Calculated properties

Calculations on double perovskite Sr2AlTaO6 (Fm-3m) with PBE0 yield a band gap by PBE0 of 6.00 eV.